- SrZnSiS4 (space group P31): r2SCAN+rVV10 maximum electromechanical coupling coefficient k_t² 0.1 %, maximum longitudinal piezoelectric coefficient d$_{33}$ 1.4 pC/N, e$_{33}$,max 0.08 C m⁻², maximum e$_{31}$,f 0.11 C m⁻², maximum longitudinal piezoelectric voltage coefficient 18.2 mV m/N, maximum piezoelectric energy-harvesting FOM (e$_{31}$,f)²/(ε_0ε_r) 0.1 GPa